With r²SCAN, we obtain for Na₂MgZrS₄ [P2/m, no. 10] a cell volume (Z = 1) of 161.1 Å³.
Calculations on Bi12GeO20 [I23] with PBEsol yield a volume of the conventional unit cell (Z = 2) of 1037 Å³ and a volume per atom of 15.71 Å³.
Calculations on Pd₅Ge [C2/m, no. 12] with r²SCAN yield a cell volume V of 359.3 Å³ and a number of formula units Z of 4.
With r²SCAN, we obtain for CsPa(PO₄)₂ [P3̄, no. 147] a unit-cell volume (Z = 1) of 223.2 Å³.
With r²SCAN, we obtain for Sc5PtAu4 [P4/mmm] a volume of the unit cell of 190.9 Å³ and a number of formula units Z of 1.
Calculations on zinc(II) selenide (ZnSe) with LDA yield a unit cell volume of 173.6 Å³ and a number of formula units Z of 4.
With r²SCAN, we obtain for TaIr₃Sn₅ [P3m1, no. 156] a unit cell volume of 188.5 Å³ and a number of atoms in the cell of 9.
With PET-MAD-S 1.6 (machine-learned potential), we obtain for BaIn₂Ga₂ [I4/mmm, no. 139] a volume of the conventional unit cell (Z = 2) of 258.5 Å³.
With MACE-MPA-0 (machine-learned potential), we obtain for GeY₂S₄ [I4̄m2, no. 119] a cell volume V (Z = 2) of 334.4 Å³.
Calculations on Ta₃C₂Sb₂ [R3̄m, no. 166] with r²SCAN yield a volume of the unit cell (hexagonal axes, 21 atoms) of 369.4 Å³.
With r²SCAN, we obtain for YFe₅PS₃ [Pm, no. 6] a cell volume V (10 atoms) of 160.3 Å³ and a volume per atom of 16.03 Å³.
With PW91, we obtain for CoAuNi2Si4 [Pm] a volume of the conventional unit cell of 107.5 Å³, a number of atoms in the cell of 8 and a volume per atom of 13.44 Å³.
Calculations on LiMg3V3O7 [R3] with r²SCAN yield a conventional cell volume (hexagonal axes) of 388.5 Å³ and a number of formula units Z of 3.
With r2SCAN+rVV10, we obtain for Hg4BeSe5 [I-4] a volume of the unit cell (Z = 2) of 519.2 Å³ and a volume per atom of 25.96 Å³.
With r2SCAN+D3(BJ), we obtain for bismuth oxide fluoride (BiOF) [R3̄m, no. 166] a conventional cell volume (hexagonal axes, Z = 6) of 274.7 Å³.
Calculations on KLi₂Au₃P₂ [R3̄m, no. 166] with PBEsol yield a cell volume (hexagonal axes) of 493.0 Å³ and a number of formula units Z of 3.
With r2SCAN+U+rVV10, we obtain for Ni2TiRe2TeO14 [R3] a conventional cell volume (hexagonal axes) of 799.2 Å³, a number of atoms in the cell of 60 and a volume per atom of 13.32 Å³.
With PBEsol, we obtain for double perovskite Sr₂LuNbO₆ a volume of the conventional unit cell (Z = 2) of 271.3 Å³.
With PBEsol, we obtain for Sr2TaNbN2O4 [P4bm] a unit cell volume of 260.7 Å³ and a number of formula units Z of 2.
With PBEsol, we obtain for Ni2P [P42/mnm] a cell volume (Z = 2) of 80.43 Å³ and a volume per atom of 13.40 Å³.
With MACE-MPA-0 (a learned potential that was trained on PBE), at its own relaxed structure and not DFT's, we obtain for LaCu2 [P6/mmm] a volume of the conventional unit cell (Z = 1) of 63.30 Å³.
With MACE-MPA-0 (machine-learned potential), we obtain for TiMo₂Pt [P4₂/mmc, no. 131] a cell volume V (8 atoms) of 125.6 Å³ and a volume per atom of 15.69 Å³.
Calculations on CaIn₂I₈ [C2/m, no. 12] with r2SCAN+rVV10 yield a cell volume of 951.1 Å³ and a number of atoms in the cell of 22.
Calculations on Li3Fe3Sb2O12 [P1] with r²SCAN yield a volume of the conventional unit cell of 207.2 Å³ and a number of atoms in the cell of 20.